KAu₅ (space group P6/mmm)
functional: DFT-LDA
unit cell volume: 120.5 Å³
number of formula units Z: 1

MnPd7 (space group Fm-3m)
functional: r²SCAN
unit cell volume (Z = 4): 477.8 Å³

CdGeBi₂ (space group I4̄2d)
functional: HSE
unit cell volume: 556.1 Å³
number of formula units Z: 4

gamma2′-AuCd
functional: r²SCAN
unit cell volume: 75.24 Å³
number of atoms in the cell: 4

CdCl2-type NiI₂
functional: vdW-DF3-opt2
unit cell volume (hexagonal axes, Z = 3): 250.6 Å³
volume per atom: 27.84 Å³

K2SrLa3Ca6 (space group I4mm)
functional: SOGGA
unit cell volume: 1060 Å³
number of atoms in the cell: 24

Au₂AgGa (space group R3̄m)
functional: DFT-LDA
unit cell volume (hexagonal axes): 195.4 Å³
number of formula units Z: 3
volume per atom: 16.28 Å³

Sr₂CuO₂Cl (space group R3̄m)
functional: r²SCAN
unit cell volume (hexagonal axes): 382.7 Å³
number of formula units Z: 3

RbLiTa₂O₆ (space group Amm2)
functional: PET-MAD-S 1.6 (machine-learned potential)
unit cell volume: 255.4 Å³
number of formula units Z: 2

KClO₄ (space group Pnma)
functional: r2SCAN+D3
unit cell volume (24 atoms): 348.5 Å³

Rh (space group P6₃/mmc)
functional: r²SCAN
unit cell volume: 54.96 Å³
number of atoms in the cell: 4

In5PSb4 (space group I-4)
functional: r²SCAN
unit cell volume: 661.1 Å³
number of formula units Z: 2

Sn₂PbSi (space group Pmm2)
functional: GGA-PBE
unit cell volume (Z = 1): 134.2 Å³

NbTi₃C₄ (space group R3̄m)
functional: GFN1-xTB (tight binding)
unit cell volume (hexagonal axes, Z = 3): 224.9 Å³

Sr₃Bi₂ (space group P3̄m1)
functional: r²SCAN
unit cell volume: 204.3 Å³
number of atoms in the cell: 5
volume per atom: 40.87 Å³

TaV₃B₄ (space group P1̄)
functional: GGA-PBEsol
unit cell volume (16 atoms): 152.5 Å³
volume per atom: 9.533 Å³

ScNbAl₄ (space group F4̄3m)
functional: r²SCAN
unit cell volume: 401.0 Å³
number of formula units Z: 4

Li₆PO₅Cl (space group F4̄3m)
functional: HSE
unit cell volume (Z = 4): 553.7 Å³
volume per atom: 10.65 Å³

In₃CuO (space group P4/mbm)
functional: r²SCAN
unit cell volume: 194.1 Å³
number of atoms in the cell: 10

LiAlTaP₃ (space group Ama2)
functional: GGA-PBEsol
unit cell volume (24 atoms): 463.5 Å³

Li4RhBeH4 (space group P4mm)
functional: r²SCAN
unit cell volume: 338.0 Å³
number of atoms in the cell: 40

AgFeI4 (space group I-4)
functional: AM05
remark: not the ground state
unit cell volume: 441.6 Å³
number of atoms in the cell: 12

Fe₃PtAs₄ (space group Pm)
functional: r²SCAN
unit cell volume (8 atoms): 122.8 Å³

zinc-blende GaP (space group F-43m)
functional: GGA-PBE
unit cell volume (Z = 4): 166.7 Å³
volume per atom: 20.84 Å³

Nb₆BC₃ (space group Amm2)
functional: PET-OMAD-S (machine-learned potential)
unit cell volume (Z = 2): 237.6 Å³

NiAsSe (space group P213)
functional: PET-OMat-S (machine-learned potential)
unit cell volume (Z = 4): 202.2 Å³
volume per atom: 16.85 Å³

MgZr₇C₄Bi₂H₄ (space group R3̄m)
functional: r²SCAN
unit cell volume (hexagonal axes, 54 atoms): 819.7 Å³

AuC₂N₃ (space group Cmcm)
functional: rev-vdW-DF2
unit cell volume (Z = 4): 335.2 Å³
volume per atom: 13.97 Å³

CdMn₂O₄ (space group I4₁/amd)
functional: r2SCAN+U
unit cell volume: 336.0 Å³
number of atoms in the cell: 28
volume per atom: 12.00 Å³

SrCa₃Rh₂Ag₂N₂ (space group Fmmm)
functional: GGA-PBEsol
unit cell volume: 774.6 Å³
number of formula units Z: 4

CoNiSbI (space group P3m1)
functional: PET-OMat-S (machine-learned potential)
unit cell volume (4 atoms): 75.86 Å³

SrCu₂AsSb (space group P4/nmm)
functional: GGA-PBEsol
unit cell volume: 199.1 Å³
number of formula units Z: 2